DFT results

We ran DFT (r2SCAN) on orthorhombic TlCu2TaS4 (Ama2) and found that its wavenumber of the most intense infrared band is 416 cm^-1, its maximum IR mode intensity is 229 km/mol, its total intensity of the IR-active modes is 996 km/mol and its max. polar LO freq. is 435 cm^-1.
When monoclinic Ag2Ga2Te3S (C2) is calculated with r2SCAN+rVV10 and r2SCAN, the wavenumber of the most intense infrared band is 321 cm^-1, the maximum IR mode intensity is 542 km/mol, the total intensity of the IR-active modes is 1531 km/mol and the max. polar LO freq. is 343 cm^-1.
We ran r2SCAN and HSE06 on AgS2O7 (P-1) and found that its wavenumber of the most intense infrared band is 1102 cm^-1, its maximum IR mode intensity is 3532 km/mol, its total intensity of the IR-active modes is 9788 km/mol and its max. polar LO freq. is 1350 cm^-1.
When trigonal K3DyV2O8 (P-3m1) is calculated with DFT (r2SCAN), the wavenumber of the most intense infrared band is 758 cm^-1, the maximum IR mode intensity is 6345 km/mol, the total intensity of the IR-active modes is 11047 km/mol and the max. polar LO freq. is 1011 cm^-1.
When NH4CdCl3-type RbPbI3 is calculated with r2SCAN+rVV10 and r2SCAN, the wavenumber of the most intense infrared band is 59 cm^-1, the maximum IR mode intensity is 111 km/mol, the total intensity of the IR-active modes is 420 km/mol and the max. polar LO freq. is 124 cm^-1.
We ran r2SCAN+rVV10 and r2SCAN on monoclinic Se3S2 (Cc) and found that its wavenumber of the most intense infrared band is 355 cm^-1, its maximum IR mode intensity is 15.5 km/mol, its total intensity of the IR-active modes is 61.6 km/mol and its max. polar LO freq. is 424 cm^-1.
We ran r2SCAN+U+rVV10 and HSE06 on hexagonal Rb3W2Cl9 (P6_3/mmc) and found that its wavenumber of the most intense infrared band is 309 cm^-1, its maximum IR mode intensity is 363 km/mol, its total intensity of the IR-active modes is 1108 km/mol and its max. polar LO freq. is 329 cm^-1.
We ran DFT (r2SCAN) on monoclinic Al(SeO4)F (C2/c) and found that its wavenumber of the most intense infrared band is 925 cm^-1, its maximum IR mode intensity is 598 km/mol, its total intensity of the IR-active modes is 3792 km/mol and its max. polar LO freq. is 1017 cm^-1.
We ran DFT (r2SCAN) on sodalite-type Sr4Al6O12Te and found that its wavenumber of the most intense infrared band is 877 cm^-1, its maximum IR mode intensity is 6794 km/mol, its total intensity of the IR-active modes is 13048 km/mol and its max. polar LO freq. is 937 cm^-1.
When ZnInON (Pca21) is calculated with DFT (r2SCAN), the wavenumber of the most intense infrared band is 413 cm^-1, the maximum IR mode intensity is 803 km/mol, the total intensity of the IR-active modes is 2951 km/mol and the max. polar LO freq. is 615 cm^-1.
We ran DFT (r2SCAN) on delafossite AgScO2 (R-3m) and found that its wavenumber of the most intense infrared band is 344 cm^-1, its maximum IR mode intensity is 2228 km/mol, its total intensity of the IR-active modes is 3255 km/mol and its max. polar LO freq. is 689 cm^-1.
We ran DFT (r2SCAN) on orthorhombic LaTaO4 and found that its wavenumber of the most intense infrared band is 155 cm^-1, its maximum IR mode intensity is 1823 km/mol, its total intensity of the IR-active modes is 8635 km/mol and its max. polar LO freq. is 851 cm^-1.